Na$_{2}$UZr$_{2}$S$_{6}$ (#12); DFT (r2SCAN); formation energy relative to the convex hull 34 meV per atom; atomization energy per atom 5.11 eV atom⁻¹; N(E$_{F}$) 0.36 per eV per atom; band-structure Sommerfeld coefficient γ$_{band}$ 9.2 mJ/(mol K²); density ρ 4.33 g cm⁻³; formation energy E$_{f}$ calculated with spin–orbit coupling (SOC) -1.768 eV atom⁻¹
C-H-B glass (40 at.% H and 11 at.% B, balance C, ρ = 1.410 g/cm³); r²SCAN+rVV10 (remark: a learned potential made the glass); vibrational entropy at 300 K 0.865 k_B per atom; zero-point energy (ZPE) 209 meV per atom
ZrRuAl$_{3}$ (#221); DFT (r2SCAN); formation energy relative to the convex hull 73 meV per atom; atomization energy per atom 5.18 eV atom⁻¹; N(E$_{F}$) 0.39 per eV per atom; band-structure Sommerfeld coefficient γ$_{band}$ 4.60 mJ/(mol K²); density ρ 5.56 g cm⁻³
NiAsTe (#156); PBEsol+DMFT; electronic specific heat coefficient 3.357 mJ/(mol K²)
Rb$_{4}$Au$_{3}$Cd (#25); DFT (r2SCAN); formation energy relative to the convex hull 7 meV per atom; atomization energy per atom 2.06 eV atom⁻¹; N(E$_{F}$) 0.30 per eV per atom; band-structure Sommerfeld coefficient γ$_{band}$ 5.60 mJ/(mol K²); density ρ 5.67 g cm⁻³; formation energy E$_{f}$ calculated with spin–orbit coupling (SOC) -0.238 eV atom⁻¹
LiCoN (Pmn21); PBEsol+DMFT; electronic specific heat coefficient 5.775 mJ/(mol K²)
TiPd2 (I4/mmm), +1% uniaxial strain along [100]; PBEsol+DMFT; electronic specific heat coefficient 5.226 mJ/(mol K²)
LaAuAs$_{2}$ (#62); DFT (r2SCAN); formation energy relative to the convex hull 10 meV per atom; atomization energy per atom 4.20 eV atom⁻¹; N(E$_{F}$) 0.13 per eV per atom; band-structure Sommerfeld coefficient γ$_{band}$ 1.20 mJ/(mol K²); density ρ 8.83 g cm⁻³; formation energy E$_{f}$ calculated with spin–orbit coupling (SOC) -0.931 eV atom⁻¹
anti-CdI2-type Ti2O (P-3m1); PBEsol+DMFT; electronic specific heat coefficient 2.955 mJ/(mol K²)
MoSnSSe$_{3}$ (#156); PBEsol+DMFT; electronic specific heat coefficient 4.458 mJ/(mol K²)
CoMnTeO$_{6}$ (#102); r²SCAN+U; C$_{v}$(50 K) 12.6 J/(mol K); C$_{v}$(100 K) 52.2 J/(mol K); C$_{v}$(200 K) 122.4 J/(mol K); C$_{v}$(298 K) 162.9 J/(mol K); C$_{v}$(600 K) 205.2 J/(mol K); C$_{v}$(1000 K) 216.9 J/(mol K)
La4IrAu2 (C2/m); DFT (r2SCAN); formation energy relative to the convex hull 60 meV per atom; atomization energy per atom 5.00 eV atom⁻¹; N(E$_{F}$) 0.88 per eV per atom; band-structure Sommerfeld coefficient γ$_{band}$ 14.56 mJ/(mol K²); density ρ 8.86 g cm⁻³; formation energy E$_{f}$ calculated with spin–orbit coupling (SOC) -0.757 eV atom⁻¹